r²SCAN+U predicts that Co1 O6 Pr2 Pt1 in P21/c has a unit cell volume (20 atoms) of 249.6 Å³. r²SCAN+D4 gives ordered GaSb0.5As0.5 in Cm a unit cell volume (16 atoms) of 406.2 Å³ and a volume per atom of 25.39 Å³. DFT (PBE) predicts that molybdenum monophosphide in P-6m2 has a unit cell volume (2 atoms) of 29.07 Å³ and a volume per atom of 14.53 Å³. r2SCAN meta-GGA gives Al3 La2 Pd4 Sn1 in P-4m2 a unit cell volume of 204.4 Å³ and a number of atoms in the cell of 10. DFT (PBE) gives Al1 Ga2 In3 P6 in P31m a unit cell volume of 282.8 Å³ and a number of atoms in the cell of 12. SevenNet-l3i5 (machine-learned potential) gives gadolinium orthotantalate in P2/c a unit cell volume of 155.8 Å³ and a number of atoms in the cell of 12. r2SCAN meta-GGA gives Rh1 Si1 Y2 in Amm2 a unit cell volume of 175.4 Å³, a number of formula units Z of 2 and a volume per atom of 21.93 Å³. PBE+D3(BJ) gives Al4 S2 Se1 Te1 in P3m1 a unit cell volume of 388.1 Å³ and a number of formula units Z of 2.